DFT results

* In₂NV₆ (Fm-3m): PET-OMAD-S (machine-learned potential) frequency of the lowest Γ-point optical mode (negative values denote imaginary frequencies) 106.0 1/cm
* BaCaIn₂N₂ (Imma), in the BaSrIn₂N₂ lattice: DFT-r2SCAN frequency of the lowest Γ-point optical mode (negative values denote imaginary frequencies) -111.8 1/cm
* Ag₂F₆Zr (P-31m): r2SCAN+D3(BJ)-ATM frequency of the lowest Γ-point optical mode (negative values denote imaginary frequencies) 26.32 1/cm, orientationally averaged electronic relative permittivity εr,∞ 2.656, long-wavelength refractive index n∞ averaged over polarisation directions 1.630, signed birefringence (nε − nω) 0.003
* BiInO₈Ta₂ (P-1): DFT-HSE06 frequency of the lowest Γ-point optical mode (negative values denote imaginary frequencies) 49.29 1/cm
* NbPdSi (P-62m): MACE-MPA-0 (machine-learned potential) frequency of the lowest Γ-point optical mode (negative values denote imaginary frequencies) 94.82 1/cm
* AsNiY (P6₃/mmc): DFT-HSE06 frequency of the lowest Γ-point optical mode (negative values denote imaginary frequencies) 79.07 1/cm
* C₃MoVW (P-6): DFT-PBEsol frequency of the lowest Γ-point optical mode (negative values denote imaginary frequencies) 208.4 1/cm
* As₄Ba₃Cu₂Mg₂ (P-3m1): DFT-HSE06 frequency of the lowest Γ-point optical mode (negative values denote imaginary frequencies) 47.14 1/cm
* Cu₄InMn (F-43m): DFT-HSE06 frequency of the lowest Γ-point optical mode (negative values denote imaginary frequencies) 81.11 1/cm
* TaTi₂Zr (Fm-3m): MACE-MPA-0 (machine-learned potential) frequency of the lowest Γ-point optical mode (negative values denote imaginary frequencies) -49.01 1/cm
* AlN₇Sc₆ (R-3): DFT-PBEsol frequency of the lowest Γ-point optical mode (negative values denote imaginary frequencies) 221.3 1/cm
* As₂Nb₃P₂Ta (Cm), under biaxial strain of -3.6% in the (001) plane: DFT-PBEsol frequency of the lowest Γ-point optical mode (negative values denote imaginary frequencies) 141.4 1/cm
* Cs₂F₂H₄K₃Na (C2), +1.5% biaxial strain in (001), no Poisson relaxation: DFT-PBEsol frequency of the lowest Γ-point optical mode (negative values denote imaginary frequencies) -55.30 1/cm, orientationally averaged electronic relative permittivity εr,∞ 2.682, long-wavelength refractive index n∞ averaged over polarisation directions 1.638
* IrSiTa (F-43m), under uniaxial strain of -3% in the [111] direction: DFT-r2SCAN frequency of the lowest Γ-point optical mode (negative values denote imaginary frequencies) 201.8 1/cm
* RuAgZn2 (P4/mmm), on the lattice of RuCuZn2: DFT-HSE06 frequency of the lowest Γ-point optical mode (negative values denote imaginary frequencies) 135.1 1/cm
* Cu₄P₃Rb (R-3m): DFT-r2SCAN frequency of the lowest Γ-point optical mode (negative values denote imaginary frequencies) 61.97 1/cm